Computed values

Crystal, Case, Theory, Remark, Pair binding energy for (Si_Hf–F_i)[2+] formed from Si_Hf[1+] + F_i[1+] (positive if bound) [eV]
monoclinic hafnia, Si–F complex (Si_Hf–F_i), PBE0, Si_Hf–F_i(+2) can rearrange into a lower defect; Si_Hf–F_i can rearrange into a lower defect; the host may rearrange around Si_Hf–F_i(+2); F_i(+1) can rearrange into a lower defect; F_i can rearrange into a lower defect, 0.32